Nb3Se2Te4 in P3m1, No. 156, under 1 GPa
functional: HISS
calculated band gap Eg: 0.00 eV